When C22H14BrN3 [Cc] is calculated with r²SCAN+rVV10 shifted to the HSE06 gap, the n(589 nm) at 24° from the a axis is 1.65, the n (E ∥ b, λ = 589 nm) is 2.03 and the n at 589 nm along the indicatrix axis 59° from the crystallographic c axis is 2.31.